## CuPtNiAl3 (space group P4mm, #99)
vdW-DF3-opt2 results
volume of the conventional unit cell: 78.90 Å³
number of atoms in the cell: 6

## Cu4Al (space group R-3m, #166)
EAM (force field) results
volume of the conventional unit cell (hexagonal axes): 185.8 Å³
number of atoms in the cell: 15